DFT results

In (space group I4/mmm); r²SCAN; mean Bader charge (In) 0.00 e
NbMo2Cr (space group F-43m, No. 216); r²SCAN; mean Bader charge (Nb) 0.59 e; mean Bader charge (Mo) -0.33 e; mean Bader charge (Cr) 0.06 e
Fe2TaGe (space group Fm-3m, No. 225); r²SCAN; mean Bader charge (Fe) -0.30 e; mean Bader charge (Ta) 1.00 e; mean Bader charge (Ge) -0.40 e
Mo11Cr5 (space group Pm, No. 6); r²SCAN; mean Bader charge (Mo) -0.12 e; mean Bader charge (Cr) 0.25 e
LaAg8Se6 (space group R-3); r²SCAN; mean Bader charge (Ag) 0.28 e; mean Bader charge (La) 1.80 e; mean Bader charge (Se) -0.67 e
InBi2 (space group I4/mmm, No. 139); r2SCAN+rVV10; mean Bader charge (In) 0.22 e; mean Bader charge (Bi) -0.11 e